Simulation summary

crystal	symmetry	case	theory	remark	result
CuNiFe2Y2Er2C4	P-4m2	(001) slab	r2SCAN meta-GGA	-	work function 2.13 eV
W0.5Mo0.5Se2/MoSSe heterobilayer	-	-	r2SCAN+rVV10	-	interfacial binding energy (E_b) 17.51 meV/Å^2; separation between the two sheets 3.541 Å; interface dipole 0.013 eV
ZnPd3Sr2	P63/mmc	-	r2SCAN meta-GGA	-	ρ × λ (worst axis) 25.2 ×10⁻¹⁶ Ω m²
C3H7NO2S	P212121	-	r2SCAN+rVV10	-	average volume of carbon atoms by Bader partitioning 6.7 Å^3; average volume of hydrogen atoms by Bader partitioning 4.5 Å^3; average volume of oxygen atoms by Bader partitioning 17.6 Å^3; average volume of nitrogen atoms by Bader partitioning 12.7 Å^3; average volume of sulfur atoms by Bader partitioning 27.0 Å^3
UKO3I	P21/m	-	r2SCAN shifted to the HSE06 gap	-	calculated blueshift of the absorption onset from the bandgap 0.06 eV; photon energy at which the direct absorption coefficient reaches 10 μm⁻¹ 2.74 eV; optical absorption coefficient for vertical transitions at a wavelength of 589 nm 0.00 per μm; photovoltaic efficiency limit of a 0.5 μm film from direct optical transitions 10.2 %
Co2VNb	P4/mmm	-	r2SCAN meta-GGA	-	B_0 199 GPa
GaPd5Si	P4/mmm	-	r2SCAN meta-GGA	-	Pd 4d PDOS per atom integrated over occupied states 9.3; DOS-weighted average of E − E_F over occupied Pd 4d states -2.88 eV; Ga 4s PDOS per atom integrated over occupied states 1.2; DOS-weighted average of E − E_F over occupied Ga 4s states -6.50 eV; Ga 4p PDOS per atom integrated over occupied states 2.0; DOS-weighted average of E − E_F over occupied Ga 4p states -3.64 eV
Mg2P2Se6	R-3	electrons	r2SCAN + SOC	-	maximum PF/τ at 300 K 17 ×10¹⁰ W/(m K² s); maximum PF/τ at 600 K 39 ×10¹⁰ W/(m K² s); maximum PF/τ at 900 K 62 ×10¹⁰ W/(m K² s)
ZnMgC2N4	R-3m	m/n superlattice, m = 2, n = 2	r2SCAN meta-GGA	-	CBM effective mass 1.15 m0
ScAgCa2Te4	P2/m	CB electrons	HSE06 + SOC	-	maximum PF/τ at 300 K 8.1 ×10¹⁰ W/(m K² s); maximum PF/τ at 600 K 17 ×10¹⁰ W/(m K² s); maximum PF/τ at 900 K 25 ×10¹⁰ W/(m K² s)
MgSrSi	P63/mmc	-	r2SCAN meta-GGA	-	volume per atom 26.8 Å3/atom
Rh6HfY5	Immm	-	r2SCAN meta-GGA	-	volume per atom 19.5 Å3/atom
CaHfV2O8	I-4m2	-	DFT (PBEsol)	-	volume per atom 12.4 Å3/atom
CrScCa2O6	P21/c	-	r2SCAN+U	-	shear modulus G 88.6 GPa; Young's modulus E 227 GPa; lateral contraction ratio ν 0.28; D_calc 4.02 g/cm^3; bulk modulus 170 GPa; universal anisotropy index (5G_V/G_R + K_V/K_R − 6) 0.14
CuLaOSe	P4/nmm	interstitial hydrogen atom, in the growth regime where the defect forms most readily	r2SCAN with HSE06 band edges	further charges may be stable	E_form at the VBM (q = +1) 0.90 eV; E_form at the VBM (q = -1) 3.30 eV
Au4Mg2Y3	Amm2	-	r2SCAN meta-GGA	-	CIELAB lightness 82; CIE a* -4; CIELAB yellow-blue coordinate b* 5; C*_ab 6
Fe3Ba4Se10	P21/c	(011) slab, terminated by Se over Ba and Se, from the bulk band edges	r2SCAN+rVV10	-	surface electron affinity (EA) 3.78 eV
half-Heusler PtHfGe	-	-	r2SCAN meta-GGA	-	Hf 5d PDOS per atom integrated over occupied states 2.9; Hf 5d-band center vs. VBM (occupied states) -2.74 eV; Pt 5d PDOS per atom integrated over occupied states 8.8; Pt 5d-band center vs. VBM (occupied states) -4.27 eV; Ge 4s PDOS per atom integrated over occupied states 1.4; Ge 4s-band center vs. VBM (occupied states) -8.84 eV
Zn2Cd5Se7	R3m	(0001) plane strained biaxially by +1.5%	r2SCAN meta-GGA	-	volume per atom 27.6 Å3/atom
Cr8CoCd3S16	P63mc	-	r2SCAN meta-GGA	-	shear modulus G 37 GPa; Young's modulus E 98 GPa
Ge (110)/AlP (110) stack	-	-	r2SCAN+rVV10 with HSE06 band edges	-	barrier height for holes going from Ge to AlP 1.96 eV
TiBeCsTe3	P21/m	-	r2SCAN+rVV10	-	net spin moment 0.17 μB/atom
Sn4CuIr	I4/mcm	-	r2SCAN meta-GGA	-	unscreened Drude plasma energy 2.48 eV; smallest principal value of unscreened ħω_p 2.05 eV; lowest plasmon frequency 14.24 eV; opaque-surface solar absorptance α_sol 40 %; luminous transmittance of a 10 nm thick film 13 %; width of the hyperbolic region 0.00 eV
AlNiSm3S7	P63	-	r2SCAN meta-GGA	-	absolute value of eQV_zz/h at the aluminum nucleus 0.604 MHz; highest pure quadrupole resonance frequency of aluminum 0.181 MHz